First-principles data

[r2SCAN+rVV10] Tl5Te2Cl (I4/mcm, No. 140), (110) surface, terminated by a half layer of Tl4Te2, with 2 Tl beneath: mean in-plane tensile surface stress = 0.1 N/m
[r²SCAN] Ta2SiO6 (P42/mnm, No. 136): high-frequency dielectric constant ε_∞ (r2SCAN) = 7.04
[r²SCAN] Cr3NiP4 (Pm, No. 6): d ln M/d ln V = 3.11, bulk modulus = 104 GPa
[r²SCAN] Fe4Al (I4/m, No. 87): D_calc = 6.83 g/cc, energy above the convex hull of competing phases = 68 meV/atom, atomization energy per atom = 4.54 eV/atom, density of states at the Fermi level = 0.64 per eV per atom
[r²SCAN] Y2Sc4C3Bi3 (C2/c, No. 15): DOS at the Fermi level (SOC included) = 0.33 per eV per atom
[r²SCAN] La4In2O (I4/mmm, No. 139): lightness (L*) = 75, redness (a*) = 3, color parameter b* = 2, CIELAB chroma C* = 3
[r²SCAN] Mg3AgIn (Pm-3m, No. 221): silver electric field gradient (V_zz) = -5.10 ×10²¹ V/m², asymmetry parameter of the electric field gradient at Ag = 0.00, indium electric field gradient (V_zz) = -5.49 ×10²¹ V/m², asymmetry parameter of the electric field gradient at In = 0.00, size of the In NMR quadrupolar coupling C_Q = 103 MHz, highest zero-field quadrupole resonance frequency of the In nuclei = 17.1 MHz
[GGA-PBEsol] MgTiF6 (R-3) (remark: doubtful: this method may have relaxed the cell to another structure than the given one): minimum optical phonon frequency ω_min at the Γ point (imaginary modes negative) = 14.27 cm-1
[r2SCAN+rVV10] C14H24FeKN8 (I4/m, No. 87): local magnetic moment on Fe = 0.88 Bohr magnetons
[r2SCAN+rVV10] C4H12O10Sr (P-1): theoretical E_g^dir = 4.93 eV
[r²SCAN] La2Au2Sn (P4/mbm): D(E_F) = 0.50 per eV per atom
[r²SCAN] LiPd6Si4 (P-6m2, No. 187): bulk resistivity times mean free path along the axis where the product is largest = 27.9 ×10⁻¹⁶ Ω m²
[r²SCAN] CaCuScTe2S (Cmcm): B/G = 1.69, longitudinal acoustic velocity = 4.39 km/s, transverse sound velocity = 2.52 km/s, Debye-averaged speed of sound = 2.80 km/s, T_Debye = 291 K, lower limit of lattice thermal conductivity = 0.64 W/m·K
[r²SCAN] ZnPtF6 (R-3, No. 148): root-mean-square displacement of Zn along one axis at 0 K = 0.043 Å, root-mean-square displacement of Pt along one axis at 0 K = 0.030 Å, root-mean-square displacement of F along one axis at 0 K = 0.062 Å
[r2SCAN+U] EuNpO4 (C2/c): net magnetization = 1.3 μB/atom
[r²SCAN] La2Cu2In (P4/mbm, No. 127): theoretical band gap = 0.0 eV
[HSE06 with spin–orbit coupling] Bi2O2Se (I4/mmm, No. 139), hole-type charge carriers: maximum PF/τ at 300 K = 24 ×10¹⁰ W/(m K² s), maximum PF/τ at 600 K = 78 ×10¹⁰ W/(m K² s), maximum PF/τ at 900 K = 120 ×10¹⁰ W/(m K² s)
[r²SCAN] Mn3Be (Fm-3m, No. 225): shear modulus G = 60 GPa, modulus of elasticity = 147 GPa
[r²SCAN] InAl5As6 (C2), Mg substituting for In, 1 in 4: cell length a = 12.83 Å, cell length b = 5.752 Å, unit cell dimension c = 8.096 Å, ⟨d⟩ from the doped site to its 4 NNs = 2.577 Å, atomic volume change ΔΩ/Ω_0 = -0.234 %
[r2SCAN+rVV10] KCuPuBr5 (C2/c, No. 15): local magnetic moment on Cu = -0.04 Bohr magnetons, local magnetic moment on Pu = 4.84 Bohr magnetons
[optB88-vdW] MgCuP (F-43m, No. 216), (110) surface, film thickness 6.1 Å: CBM depth below vacuum = 3.8 eV
[r²SCAN] TaSi (Immm, No. 71): formation energy = -0.5 eV/atom
[r2SCAN+rVV10] film of barium(110) on Y-terminated aluminium diboride-structured yttrium diboride (11−21): ideal work of separation (W_sep) = 1.20 J/m2, work of adhesion (capped at twice the metal surface energy) = 0.80 J/m2, wetting angle = 0 degrees, metal–substrate distance = 2.35 Å
[r2SCAN+rVV10] Ba3ThSe7 (Imm2): mean on-site force constant Φ_ii of Ba = 70 N/m, mean on-site force constant Φ_ii of Th = 162 N/m, mean on-site force constant Φ_ii of Se = 90 N/m